DFT results

Crystal, Method, Remark, Result
Te51Ga19Se19Si11 glass, r2SCAN with HSE06's shift, "a learned potential made the glass; this method failed a lab check: Tauc gap, between like materials", computed Tauc optical gap 0.987 eV
Si0.78Al0.14B0.08O1.52N0.25 glass, r2SCAN with HSE06's shift, a learned potential made the glass, computed Tauc optical gap 6.336 eV; n at 633 nm 1.559
amorphous Al37Sr35Si28 oxynitride with 15% N, r2SCAN with HSE06's shift, a learned potential made the glass, computed Tauc optical gap 4.883 eV; n at 633 nm 1.704
Al2O3/P2O5-doped SiO2 glass (6.8 mol% Al2O3 and 6.2 mol% P2O5), r2SCAN with HSE06's shift, a learned potential made the glass, computed Tauc optical gap 7.446 eV; n at 633 nm 1.464